Computed values

We ran r2SCAN with HSE06 band edges on an Al vacancy defect (v_Al) in ordered Sc0.25Al0.75N (Cm) (site 2a: 0.24 0 0.9) and found that its transition level ε(−2/−3) measured from the VBM is 2.79 eV and its transition level ε(−2/−3) measured down from the CBM is 2.24 eV.
We ran DFT-HSE06 on a F-for-O substitution (F_O) in Sr6Y2Ga4O15 (C2) (crystallographic site 4c, frac. coords. [0.07, 0.64, 0.69]) and found that its transition level ε(+1/−1) measured from the VBM is 4.19 eV and its transition level ε(+1/−1) measured down from the CBM is 1.04 eV.
We ran DFT-HSE06 on the Ti self-interstitial (Ti_i) in Ga4TiO8 (C2/m) and found that its transition level ε(+3/+2) measured from the VBM is 3.53 eV and its transition level ε(+3/+2) measured down from the CBM is 0.73 eV.
We ran DFT-HSE06 on a P vacancy defect (v_P) in Ca3Al2P4 (C2/c) (8f lattice site located at 0.16, 0.09, 0.94) and found that its transition level ε(+3/+2) measured from the VBM is 0.09 eV, its transition level ε(+3/+2) measured down from the CBM is 1.84 eV, its transition level ε(+2/+1) measured from the VBM is 0.14 eV, its transition level ε(+2/+1) measured down from the CBM is 1.79 eV, its transition level ε(+1/0) measured from the VBM is 1.46 eV and its transition level ε(+1/0) measured down from the CBM is 0.47 eV.